First-principles data

When orthorhombic Cu4 Ge4 Sc3 (Immm) is calculated with r2SCAN, the resistivity at 300 K with current parallel to a is 14 μΩ·cm, the resistivity ρ<sub>b</sub> at T = 300 K is 19 μΩ·cm and the resistivity ρ<sub>c</sub> at T = 300 K is 35 μΩ·cm.